First-principles data

1. monoclinic MnSO₃·3H₂O: r²SCAN+U+rVV10 per-atom electron population of the occupied Mn(3d) states 5.2, occupied Mn 3d band center relative to the valence band maximum -1.91 eV, per-atom electron population of the occupied H(1s) states 0.4, occupied H 1s band center relative to the valence band maximum -8.09 eV, per-atom electron population of the occupied S(3p) states 2.1, occupied S 3p band center relative to the valence band maximum -5.50 eV
2. vanadium cobalt boride (VCoB₂) (space group Pnma): r2SCAN per-atom electron population of the occupied V(3d) states 3.9, V 3d-band center vs. EF (occupied states) -2.59 eV, per-atom electron population of the occupied Co(3d) states 7.8, Co 3d-band center vs. EF (occupied states) -2.48 eV, per-atom electron population of the occupied B(2p) states 2.6, B 2p-band center vs. EF (occupied states) -5.06 eV
3. Co₂PdSn₄ intermetallic (space group R-3m): r2SCAN per-atom electron population of the occupied Sn(5p) states 2.6, Sn 5p-band center vs. EF (occupied states) -3.41 eV
4. Rb2KCdBr5 (space group I4/mcm): r²SCAN+rVV10 per-atom electron population of the occupied Br(4p) states 5.7, occupied Br 4p band center relative to the valence band maximum -1.45 eV
5. thallium strontium uranium selenide (Tl₂Sr₂USe₆) (space group C2/m): r²SCAN+rVV10 per-atom electron population of the occupied Se(4p) states 4.7, occupied Se 4p band center relative to the valence band maximum -1.45 eV
6. AgMnTeO₆ (space group P-31c): r2SCAN per-atom electron population of the occupied Te(5p) states 1.2, Te 5p-band center vs. EF (occupied states) -6.19 eV, per-atom electron population of the occupied O(2p) states 4.9, O 2p-band center vs. EF (occupied states) -3.50 eV
7. Sc4IrPd2Zn (space group R-3m): r2SCAN per-atom electron population of the occupied Sc(3d) states 1.9, Sc 3d-band center vs. EF (occupied states) -2.35 eV, per-atom electron population of the occupied Ir(5d) states 8.1, Ir 5d-band center vs. EF (occupied states) -2.95 eV, per-atom electron population of the occupied Pd(4d) states 9.3, Pd 4d-band center vs. EF (occupied states) -3.66 eV
8. Zr2Ti2N3 (space group C2/m): r2SCAN per-atom electron population of the occupied Zr(4d) states 2.6, Zr 4d-band center vs. EF (occupied states) -3.46 eV, per-atom electron population of the occupied Ti(3d) states 2.6, Ti 3d-band center vs. EF (occupied states) -2.79 eV, per-atom electron population of the occupied N(2p) states 4.1, N 2p-band center vs. EF (occupied states) -5.36 eV
9. NdAuIn (space group P-62m): r2SCAN per-atom electron population of the occupied Nd(5d) states 2.2, Nd 5d-band center vs. EF (occupied states) -2.41 eV, per-atom electron population of the occupied Au(5d) states 9.5, Au 5d-band center vs. EF (occupied states) -5.12 eV, per-atom electron population of the occupied In(5s) states 1.2, In 5s-band center vs. EF (occupied states) -5.78 eV
10. CeAgMnF6 (space group P-31c): r²SCAN+U per-atom electron population of the occupied Mn(3d) states 5.1, occupied Mn 3d band center relative to the valence band maximum -3.09 eV, per-atom electron population of the occupied F(2p) states 5.6, occupied F 2p band center relative to the valence band maximum -5.44 eV
11. C17H12ClNO (space group P-1): r²SCAN+rVV10 per-atom electron population of the occupied N(2p) states 3.7, occupied N 2p band center relative to the valence band maximum -6.06 eV, per-atom electron population of the occupied Cl(3p) states 5.1, occupied Cl 3p band center relative to the valence band maximum -3.48 eV
12. thallium bismuth plutonium sulfide (Tl₃Bi₃PuS₈) (space group R-3m): r²SCAN+rVV10 per-atom electron population of the occupied Tl(6s) states 1.9, occupied Tl 6s band center relative to the valence band maximum -4.33 eV, per-atom electron population of the occupied Tl(6p) states 0.9, per-atom electron population of the occupied Bi(6s) states 2.0, occupied Bi 6s band center relative to the valence band maximum -10.01 eV, per-atom electron population of the occupied Bi(6p) states 2.1
13. titanium aluminum antimonide (Ti₄AlSb) (space group C2/m): r2SCAN per-atom electron population of the occupied Sb(5p) states 3.7, Sb 5p-band center vs. EF (occupied states) -4.05 eV
14. Sc6In2N (space group Fm-3m): r2SCAN per-atom electron population of the occupied N(2p) states 4.2, N 2p-band center vs. EF (occupied states) -4.83 eV
15. Ag₄Au₂Sn₃ intermetallic (space group C2/m): r2SCAN per-atom electron population of the occupied Ag(4d) states 9.8, Ag 4d-band center vs. EF (occupied states) -4.95 eV, per-atom electron population of the occupied Au(5d) states 9.7, Au 5d-band center vs. EF (occupied states) -4.89 eV, per-atom electron population of the occupied Sn(5s) states 1.7, Sn 5s-band center vs. EF (occupied states) -7.32 eV
16. Na₂SbB₃O₈ (space group P2₁/c): r2SCAN per-atom electron population of the occupied O(2p) states 5.0, occupied O 2p band center relative to the valence band maximum -2.69 eV